Calculated properties

Sn2SiGe3 (No. 156) | DFT-PBE | unit cell volume (Z = 1): 163.2 Å³
iron monoxide (FeO) (No. 15) | PBE0 | cell volume V: 162.6 Å³ | number of formula units Z: 8
La6Mg22Al (No. 225) | DFT-r2SCAN | cell volume V: 3153 Å³ | number of formula units Z: 4
VCuSn2 (No. 123) | PET-OMat-S (machine-learned potential) (remark: not the ground state) | cell volume V: 72.65 Å³ | number of atoms in the cell: 4
LaCo2GeSi (No. 107) | DFT-PBEsol | conventional cell volume: 160.5 Å³ | number of atoms in the cell: 10
Ca3TaN3 (Cmcm) | DFT-r2SCAN | cell volume (28 atoms): 477.8 Å³ | volume per atom: 17.06 Å³
V5Ir (Cmmm) | SG4 | conventional cell volume: 156.6 Å³ | number of atoms in the cell: 12
AlIn5N6 (No. 157) | GFN1-xTB (tight binding) | unit cell volume (Z = 1): 197.7 Å³
HfTi3 (P63/mmc) | DFT-r2SCAN | cell volume V (8 atoms): 148.7 Å³
LaY3GePTe2 (No. 6) | PET-OMat-S (machine-learned potential) | unit cell volume (Z = 1): 224.1 Å³
MgZn2O3 (No. 44) | vdW-DF-cx | cell volume V: 145.0 Å³ | number of formula units Z: 2
Hf4BN3 (Pm-3m) | PET-OMAD-S (machine-learned potential) | volume of the unit cell (8 atoms): 95.22 Å³ | volume per atom: 11.90 Å³